Simulation summary

Ru2Si [P-62m] by DFT (r2SCAN) => unit-cell volume 120.4 Å³, number of formula units Z 3
InBiO2 [P63/mmc] by DFT-PBEsol => unit-cell volume 133.6 Å³, number of atoms in the cell 8
WPd8 [I4/mmm] by DFT-PBEsol => unit-cell volume (Z = 2) 261.8 Å³
Ti2V2Ir [I4/mmm] by DFT (r2SCAN) => unit-cell volume (Z = 2) 144.6 Å³
MoSiC2 [P3m1] by MACE-MPA-0 (machine-learned potential) => unit-cell volume (Z = 1) 46.86 Å³
HfTiS4 [P3m1] by r2SCAN+D3(BJ) => unit-cell volume 125.8 Å³, number of atoms in the cell 6
Zr2PtSe3STe2 [Cm] by rVV10 => unit-cell volume 467.7 Å³, number of atoms in the cell 18
Ge3S5 [Cmcm] by r2SCAN+rVV10 => unit-cell volume (Z = 4) 805.4 Å³
ZrTiWN3 [P3m1] by DFT-PBEsol => unit-cell volume 61.75 Å³, number of atoms in the cell 6, volume per atom 10.29 Å³
In3AlP2Sb2 [Pmm2] by vdW-DF-C09 => unit-cell volume 230.6 Å³, number of atoms in the cell 8
Sr2TiNbO6 [P4/mmm] by optB88-vdW => unit-cell volume 127.7 Å³, number of formula units Z 1, volume per atom 12.77 Å³
Na4CuI5 [R-3m] by DFT (r2SCAN) => unit-cell volume (hexagonal axes, 30 atoms) 932.2 Å³
YScTa2O8 [P2] by DFT-PBEsol => unit-cell volume (Z = 1) 144.9 Å³, volume per atom 12.07 Å³
HgCd4Se4Te [Imm2] by hybrid DFT (HSE06) => unit-cell volume 605.8 Å³, number of formula units Z 2
TiNiSi2 [P4/mmm] by DFT (LDA) => unit-cell volume (Z = 1) 48.43 Å³
BaW2O6 [C2/m] by DFT (r2SCAN) => unit-cell volume 272.5 Å³, number of formula units Z 2, volume per atom 15.14 Å³